Compound & Symmetry & Functional & Enthalpy of formation [eV per atom] \\
\hline
AlMo & C2/m & optPBE-vdW & -0.14 \\
NaLa2TlTe4 & P2/m & PET-OMat-S (machine-learned potential) & -1.29 \\